First-principles data

Crystal & Space group & Theory & Remark & Net moment [μB/formula unit] \\
\hline
theta-Fe4Al13 & C2/m & DFT-r2SCAN & in its own antiferromagnetic order & 0.00 \\
NiCoSi & P4/nmm & DFT-PBEsol & - & 0.37 \\
AuSbTe & C2/m, no. 12 & DFT-r2SCAN & - & 0.00 \\
titanium tantalum gold carbide (Ti$_2$TaAuC$_2$) & P6$_3$/mmc, no. 194 & DFT-r2SCAN & - & 0.00 \\
AgMnSe2 & P-3m1 & DFT-PBEsol & - & 3.97 \\
intermetallic Y$_3$CoSn$_3$ & C2/m, no. 12 & DFT-r2SCAN & - & 0.00 \\
lanthanum bismuth selenide (La$_3$Bi$_2$Se) & P$\bar{3}$m1, no. 164 & DFT-PBEsol & - & 0.00 \\
FeZn3 & P63/mmc & DFT-r2SCAN & - & 0.00 \\
cesium palladium selenide (Cs$_3$Pd$_6$Se$_8$) & Amm2, no. 38 & DFT-r2SCAN & - & 0.00 \\
perovskite CrO$_3$Tl & - & r2SCAN+U+rVV10 & - & 0.00 \\
CrFeH$_2$O$_4$ & P2$_1$/c, no. 14 & DFT-r2SCAN & - & 0.00 \\
magnesium mercury oxide (Mg$_3$HgO$_4$) & Pm$\bar{3}$m, no. 221 & r2SCAN+rVV10 & - & 0.00 \\
1T-NbS2 & P-3m1 & r2SCAN+rVV10 & - & 0.00 \\
cobalt germanide (CoGe$_2$) & Cmce, no. 64 & DFT-r2SCAN & - & 0.00 \\
barium mercury molybdenum oxide (Ba$_2$HgMoO$_6$) & R$\bar{3}$, no. 148 & DFT-r2SCAN & - & 0.00 \\
hafnium aluminum silicide (Hf$_9$AlSi$_4$) & I4/mcm, no. 140 & DFT-r2SCAN & - & 0.00 \\
Ac2NF & R-3m & DFT-r2SCAN & - & 0.00 \\
intermetallic Ta$_2$Ru & I4/mmm, no. 139 & DFT-r2SCAN & - & 0.20 \\
CdN$_2$Si & Pna2$_1$, no. 33 & DFT-r2SCAN & - & 0.00 \\
potassium chromium fluoride (KCrF$_6$) & R$\bar{3}$, no. 148 & r2SCAN+U & - & 1.00 \\
B$_2$O$_4$Sr & Pbcn, no. 60 & DFT-r2SCAN & - & 0.00 \\
AsCu$_{24}$S$_5$Se$_6$ & P1, no. 1 & DFT-r2SCAN & - & 0.00 \\
BeCs$_2$SiTe$_4$ & C2, no. 5 & DFT-r2SCAN & - & 0.00 \\
Li$_4$Mn$_3$Nb$_3$O$_{16}$Te$_2$ & Cm, no. 8 & DFT-HSE06 & not the ground state & 14.0 \\
O$_5$SiTl$_2$V & P4/nmm, no. 129 & DFT-r2SCAN & another spin order may be lower & 0.97 \\
intermetallic Y$_6$In$_2$Ga & P$\bar{6}$2m, no. 189 & DFT-r2SCAN & - & 4.19 \\
strontium zinc oxide (SrZnO$_2$) & P4/mmm, no. 123 & DFT-r2SCAN & - & 0.00 \\
AlO$_4$P & I$\bar{4}$, no. 82 & r2SCAN0 & - & 0.00 \\
barium manganese lead antimonide (BaMnPbSb) & Imm2, no. 44 & DFT-PBE & - & 0.06 \\
La2Ga4O9 & Pbam & r2SCANh & - & 0.00 \\
intermetallic YCoSn & Pnma, no. 62 & DFT-PBEsol & the magnetic order is undecided & 0.00 \\
Ga$_2$S$_2$Te & I4$_1$md, no. 109 & r2SCAN+rVV10 & - & 0.00 \\